Simulation summary

Q: What does DFT (r2SCAN) give for amorphous Co73Hf20Zr7 (remark: a learned potential made the glass; this method failed its lab check)?
A: The phononic thermal conductivity k$_{ph}$ at 300 K is 0.57 W m-1 K-1.

Task: estimate the DFT (r2SCAN) result for melt-quenched amorphous Co$_{0.74}$Zr$_{0.19}$Mo$_{0.07}$ (remark: a learned potential made the glass; this method failed its lab check).
Answer: phononic thermal conductivity k$_{ph}$ at 300 K 0.78 W m-1 K-1

Q: What does DFT (r2SCAN) give for melt-quenched amorphous Co$_{0.67}$B$_{0.33}$ (remark: a learned potential made the glass; this method failed its lab check)?
A: The phononic thermal conductivity k$_{ph}$ at 300 K is 0.87 W m-1 K-1.

Task: estimate the DFT (r2SCAN) result for melt-quenched amorphous Fe$_{0.45}$Al$_{0.2}$Co$_{0.2}$B$_{0.15}$ (remark: a learned potential made the glass; this method failed its lab check).
Answer: phononic thermal conductivity k$_{ph}$ at 300 K 0.86 W m-1 K-1

Q: What does DFT (r2SCAN) give for glassy Co$_{0.57}$B$_{0.32}$P$_{0.11}$ (remark: a learned potential made the glass; this method failed its lab check)?
A: The phononic thermal conductivity k$_{ph}$ at 300 K is 0.88 W m-1 K-1.

Task: estimate the DFT (r2SCAN) result for melt-quenched amorphous Co$_{0.63}$Ti$_{0.14}$Ta$_{0.12}$Fe$_{0.11}$ (remark: a learned potential made the glass; some cells are partly ordered; this method failed its lab check).
Answer: phononic thermal conductivity k$_{ph}$ at 300 K 0.74 W m-1 K-1